With r2SCAN+rVV10, against HSE06's band edges, we obtain for a substitutional P impurity at the S site (P$_{\mathrm{S}}$) in LuSBr [Pmmn] (remark: relaxed again to a c axis 14% shorter than its try's) an E$_{peak}$ of the acceptor emission of 1.72 eV and a classical capture barrier of 1.19 eV.